Calculated properties

1. 12H-cadmium iodide (P-3m1, #164): PET-MAD-S 1.6+D3(BJ) (machine-learned potential) volume of the unit cell (Z = 6) 639.4 Å³, volume per atom 35.52 Å³